Hf2O in P4_2/mnm
functional: r²SCAN
remark: doubtful
cell volume: 92.50 Å³
number of atoms in the cell: 6
volume per atom: 15.42 Å³

Ir3Ge7-type molybdenum antimonide
functional: r²SCAN
cell volume: 892.0 Å³
number of formula units Z: 4

Sr4PbTe5 in I4/mmm
functional: SevenNet-l3i5 (machine-learned potential)
cell volume: 753.4 Å³
number of atoms in the cell: 20

ordered Cu2GeSe0.5S0.5Te2 in Cm
functional: HSE06
cell volume (24 atoms): 590.8 Å³